SrPt2SnSb (space group P21/m)
functional: DFT (r2SCAN)
lightness (L*): 79
colour parameter a*: -2
CIELAB yellow-blue coordinate b*: 18
chroma (C*_ab): 18

BaRh4As2 (space group P42/mnm)
functional: DFT (r2SCAN)
lightness (L*): 83
colour parameter a*: -2
CIELAB yellow-blue coordinate b*: 7
chroma (C*_ab): 7

MgRh5Al4 (space group P4/mmm)
functional: DFT (r2SCAN)
lightness (L*): 76
colour parameter a*: 1
CIELAB yellow-blue coordinate b*: 3
chroma (C*_ab): 3

InSbTe2 (space group R3m)
functional: r2SCAN+rVV10
lightness (L*): 85
colour parameter a*: 2
CIELAB yellow-blue coordinate b*: -1
chroma (C*_ab): 2

Ti2Be17 (space group P63/mmc)
functional: DFT (r2SCAN)
lightness (L*): 76
colour parameter a*: 4
CIELAB yellow-blue coordinate b*: 2
chroma (C*_ab): 4

ordered HgTe0.75S0.25 (space group R3m)
functional: r2SCAN+rVV10
lightness (L*): 67
colour parameter a*: 0.00
CIELAB yellow-blue coordinate b*: 5
chroma (C*_ab): 5

Y3Mg3RhIr2 (space group P-62m)
functional: DFT (r2SCAN)
lightness (L*): 79
colour parameter a*: 1
CIELAB yellow-blue coordinate b*: -2
chroma (C*_ab): 2

CoRhGa2 (space group Fm-3m)
functional: DFT (r2SCAN)
lightness (L*): 77
colour parameter a*: 1
CIELAB yellow-blue coordinate b*: 6
chroma (C*_ab): 6

Ti2NiP (space group P21/m)
functional: DFT (r2SCAN)
lightness (L*): 75
colour parameter a*: -1
CIELAB yellow-blue coordinate b*: -1
chroma (C*_ab): 1

Sc2CoGa8 (space group P4/mmm)
functional: DFT (r2SCAN)
lightness (L*): 83
colour parameter a*: -2
CIELAB yellow-blue coordinate b*: 2
chroma (C*_ab): 3

ordered Ba0.5Sr0.5Pd (space group Amm2)
functional: DFT (r2SCAN)
lightness (L*): 71
colour parameter a*: -3
CIELAB yellow-blue coordinate b*: 0.00
chroma (C*_ab): 3

ordered Mg0.4Zn0.6 (space group Cmce)
functional: DFT (r2SCAN)
lightness (L*): 91
colour parameter a*: -1
CIELAB yellow-blue coordinate b*: 1
chroma (C*_ab): 1

Pd2PtAgAu4 (space group P4/mmm)
functional: DFT (r2SCAN)
lightness (L*): 80
colour parameter a*: 4
CIELAB yellow-blue coordinate b*: 7
chroma (C*_ab): 8

CuAu6Sn (space group P4/mmm)
functional: DFT (r2SCAN)
lightness (L*): 84
colour parameter a*: 0.00
CIELAB yellow-blue coordinate b*: 7
chroma (C*_ab): 7

SrSn2P2 (space group R-3m)
functional: r2SCAN+rVV10
lightness (L*): 72
colour parameter a*: 0.00
CIELAB yellow-blue coordinate b*: -6
chroma (C*_ab): 6

Hf3Ni7Si4 (space group C2/m)
functional: DFT (r2SCAN)
lightness (L*): 77
colour parameter a*: 0.00
CIELAB yellow-blue coordinate b*: 5
chroma (C*_ab): 5

LaIrAuAl5 (space group Imm2)
functional: DFT (r2SCAN)
lightness (L*): 80
colour parameter a*: 0.00
CIELAB yellow-blue coordinate b*: 0.00
chroma (C*_ab): 1

VRu2Pt (space group P4/mmm)
functional: DFT (r2SCAN)
lightness (L*): 87
colour parameter a*: -1
CIELAB yellow-blue coordinate b*: 0.00
chroma (C*_ab): 2

La4AuAl (space group P21/m)
functional: DFT (r2SCAN)
lightness (L*): 84
colour parameter a*: -1
CIELAB yellow-blue coordinate b*: 4
chroma (C*_ab): 5

Sr3Pd3In8 (space group Immm)
functional: DFT (r2SCAN)
lightness (L*): 81
colour parameter a*: 3
CIELAB yellow-blue coordinate b*: 0.00
chroma (C*_ab): 3

Pd2Pt3Ag (space group P-3m1)
functional: DFT (r2SCAN)
lightness (L*): 87
colour parameter a*: 2
CIELAB yellow-blue coordinate b*: 4
chroma (C*_ab): 5

Mg6HgPb2 (space group P-62m)
functional: DFT (r2SCAN)
lightness (L*): 88
colour parameter a*: -1
CIELAB yellow-blue coordinate b*: 2
chroma (C*_ab): 2

La3Ir2Pd2Sn4 (space group Immm)
functional: DFT (r2SCAN)
lightness (L*): 72
colour parameter a*: 2
CIELAB yellow-blue coordinate b*: 2
chroma (C*_ab): 3

Tm (space group Fm-3m)
functional: DFT (r2SCAN)
lightness (L*): 77
colour parameter a*: 0.00
CIELAB yellow-blue coordinate b*: -2
chroma (C*_ab): 2

Ca3AuGa2 (space group Cmmm)
functional: DFT (r2SCAN)
lightness (L*): 84
colour parameter a*: -1
CIELAB yellow-blue coordinate b*: 12
chroma (C*_ab): 12

Ir3Si (space group I4/mcm)
functional: DFT (r2SCAN)
lightness (L*): 80
colour parameter a*: 3
CIELAB yellow-blue coordinate b*: -2
chroma (C*_ab): 3

SmSbTe (space group P4/nmm)
functional: r2SCAN+rVV10
lightness (L*): 63
colour parameter a*: 7
CIELAB yellow-blue coordinate b*: -11
chroma (C*_ab): 13

ZrPd7Ga2 (space group I4/mmm)
functional: DFT (r2SCAN)
lightness (L*): 82
colour parameter a*: -1
CIELAB yellow-blue coordinate b*: 2
chroma (C*_ab): 3

AcMgTlH (space group P4/nmm)
functional: DFT (r2SCAN)
lightness (L*): 77
colour parameter a*: 0.00
CIELAB yellow-blue coordinate b*: -7
chroma (C*_ab): 7

Sc2In3 (space group Fdd2)
functional: DFT (r2SCAN)
lightness (L*): 77
colour parameter a*: 2
CIELAB yellow-blue coordinate b*: 1
chroma (C*_ab): 2

Zr2C (space group P-3m1)
functional: DFT (r2SCAN)
lightness (L*): 70
colour parameter a*: 7
CIELAB yellow-blue coordinate b*: 7
chroma (C*_ab): 10

filled skutterudite SrRu4As12
functional: DFT (r2SCAN)
lightness (L*): 74
colour parameter a*: -4
CIELAB yellow-blue coordinate b*: -2
chroma (C*_ab): 5